{"compound": "orthorhombic Ge2ON2(100)/orthorhombic BaZnF4(110) interface", "method": "r2SCAN+rVV10", "work of separation [J/m²]": 1.92, "shortest distance across [Å]": 1.76, "interface dipole [eV]": 2.61}
{"compound": "C2/c ZrMo2O8(20-1) on R-3m Bi2Te3(0001)", "method": "r2SCAN+rVV10", "work of separation [J/m²]": 0.327, "shortest distance across [Å]": 2.97, "interface dipole [eV]": 0.778}
{"compound": "trigonal PtS2(0001)/hexagonal GaS(0001) interface", "method": "r2SCAN+rVV10", "work of separation [J/m²]": 0.31, "shortest distance across [Å]": 3.57, "interface dipole [eV]": 0.21}
{"compound": "Cu(111)/CrB-structured VB(111) stack", "method": "r2SCAN+rVV10", "work of separation [J/m²]": 3.62, "work of adhesion (at most twice the metal's surface energy) [J/m²]": 3.62, "contact angle [degrees]": 18, "spacing [Å]": 1.74}
{"compound": "cubic NbC(100)/cubic ErMg(110) interface", "method": "r2SCAN+rVV10", "work of separation [J/m²]": 2.69, "shortest distance across [Å]": 2.26, "contact potential [eV]": -0.0809}
{"compound": "cubic V3Sn(100)/orthorhombic ZrO2(100) interface", "method": "r2SCAN+rVV10", "remark": "this method failed a lab check: work of separation", "work of separation [J/m²]": 2.49}
{"compound": "Mo(110)/Co-terminated FeSi-structured CoSi(111) stack", "method": "r2SCAN+rVV10", "work of separation [J/m²]": 4.48, "work of adhesion (at most twice the metal's surface energy) [J/m²]": 4.48, "contact angle [degrees]": 71, "spacing [Å]": 1.72}
{"compound": "tetragonal TiSb2(110)/monoclinic ZrO2(110) interface", "method": "r2SCAN+rVV10", "remark": "this method failed a lab check: work of separation", "work of separation [J/m²]": 0.963}
{"compound": "tetragonal In(101)/orthorhombic Cu3Al(100) interface, coincidence cell 4", "method": "r2SCAN+rVV10", "work of separation [J/m²]": 1.73, "shortest distance across [Å]": 2.50, "contact potential [eV]": -0.926}
{"compound": "hexagonal V2AlC(0001)/monoclinic Sb2AsS2(20-1) interface", "method": "r2SCAN+rVV10", "remark": "this method failed a lab check: work of separation", "work of separation [J/m²]": 3.09}
{"compound": "Fm-3m LiH(100) on P63/mmc WSe2(0001)", "method": "r2SCAN+rVV10", "work of separation [J/m²]": 0.316, "shortest distance across [Å]": 2.94, "interface dipole [eV]": -0.156}
{"compound": "Fm-3m PbS(110) on Pbca ZnSb(010)", "method": "r2SCAN+rVV10", "work of separation [J/m²]": 0.572, "shortest distance across [Å]": 2.29}
{"compound": "Ni(001) on LaAlO3(10−10) (rhombohedral perovskite structure)", "method": "r2SCAN+rVV10", "remark": "this method failed a lab check: a work of adhesion's change between two substrates", "work of separation [J/m²]": 1.46, "work of adhesion (at most twice the metal's surface energy) [J/m²]": 1.46, "contact angle [degrees]": 120}
{"compound": "Ir(001)/zircon-structured ScPO4(100) stack", "method": "r2SCAN+rVV10", "remark": "this method failed a lab check: a work of adhesion's change between two substrates", "work of separation [J/m²]": 1.06, "work of adhesion (at most twice the metal's surface energy) [J/m²]": 1.06, "contact angle [degrees]": 135}
{"compound": "cubic BaTe(100)/monoclinic ZnSiO3(110) interface", "method": "r2SCAN+rVV10", "work of separation [J/m²]": 0.82, "shortest distance across [Å]": 2.46, "interface dipole [eV]": -1.97}
{"compound": "orthorhombic Ir3Si4(100)/tetragonal TaNi2(110) interface", "method": "r2SCAN+rVV10", "work of separation [J/m²]": 4.31, "shortest distance across [Å]": 2.16, "contact potential [eV]": 0.02}
{"compound": "Fd-3m Ge(110) on P-4m2 AlInAs2(100) [zincblende (110)]", "method": "r2SCAN+rVV10", "work of separation [J/m²]": 1.96, "shortest distance across [Å]": 2.47, "interface dipole [eV]": 0.20}
{"compound": "cubic MgSe2(110)/rhombohedral YOF(0001) interface", "method": "r2SCAN+rVV10", "work of separation [J/m²]": 0.59, "shortest distance across [Å]": 1.85, "interface dipole [eV]": 1.14}
{"compound": "cubic ZnSe(100)/tetragonal CuBS2(110) interface", "method": "r2SCAN+rVV10", "work of separation [J/m²]": 0.320, "shortest distance across [Å]": 2.38, "interface dipole [eV]": 0.591}
{"compound": "cubic ScSb(100)/cubic Rh(100) interface", "method": "r2SCAN+rVV10", "work of separation [J/m²]": 3.48, "shortest distance across [Å]": 2.53, "contact potential [eV]": -0.899}
{"compound": "Sb(0001) on TiSi2(111) (C54 structure)", "method": "r2SCAN+rVV10", "work of separation [J/m²]": 0.70, "work of adhesion (at most twice the metal's surface energy) [J/m²]": 0.60, "contact angle [degrees]": 0, "spacing [Å]": 2.06}
{"compound": "hexagonal Yb3Si5(10-10)/cubic Li2S(111) interface", "method": "r2SCAN+rVV10", "remark": "this method failed a lab check: work of separation", "work of separation [J/m²]": 0.852}
{"compound": "SiC(111)B [F-43m]/hexagonal K3Bi(0001) interface", "method": "r2SCAN+rVV10", "work of separation [J/m²]": 1.71, "shortest distance across [Å]": 2.61, "interface dipole [eV]": 3.22}
{"compound": "tetragonal InGaAs2(112) [zincblende (110)]/trigonal Ba3MgNb2O9(01-11) interface, coincidence cell 3", "method": "r2SCAN+rVV10", "work of separation [J/m²]": 0.609, "shortest distance across [Å]": 1.88, "interface dipole [eV]": 1.06}
{"compound": "tetragonal Ti5Si4(101)/cubic Cu(111) interface", "method": "r2SCAN+rVV10", "work of separation [J/m²]": 3.10, "shortest distance across [Å]": 2.21, "contact potential [eV]": -0.47}
{"compound": "cubic SrPd2(111)/cubic YbIn(111) interface", "method": "r2SCAN+rVV10", "work of separation [J/m²]": 2.16, "shortest distance across [Å]": 2.59, "contact potential [eV]": 0.49}
{"compound": "trigonal TiTe2(0001)/rhombohedral CrI3(0001) interface", "method": "r2SCAN+rVV10", "remark": "this method failed a lab check: work of separation", "work of separation [J/m²]": 0.23}
{"compound": "rhombohedral SnSb2Te4(0001)/monoclinic BiVO4(010) interface", "method": "r2SCAN+rVV10", "work of separation [J/m²]": 0.324, "shortest distance across [Å]": 3.11, "interface dipole [eV]": -0.592}
{"compound": "rhombohedral Ni3Se2(10-11)/cubic BaS(100) interface", "method": "r2SCAN+rVV10", "remark": "this method failed a lab check: work of separation", "work of separation [J/m²]": 0.629}
{"compound": "Pd(111)/Ga2O3(100) (β-gallia type) stack", "method": "r2SCAN+rVV10", "remark": "this method failed a lab check: a work of adhesion's change between two substrates", "work of separation [J/m²]": 0.99, "work of adhesion (at most twice the metal's surface energy) [J/m²]": 0.99, "contact angle [degrees]": 118}
{"compound": "cubic HfC(100)/hexagonal ZrB2(10-11) interface", "method": "r2SCAN+rVV10", "work of separation [J/m²]": 2.40, "shortest distance across [Å]": 1.68, "contact potential [eV]": 0.0213}
{"compound": "orthorhombic Hf3AlN(001)/hexagonal GaN(11-20) interface", "method": "r2SCAN+rVV10", "remark": "this method failed a lab check: work of separation", "work of separation [J/m²]": 2.65}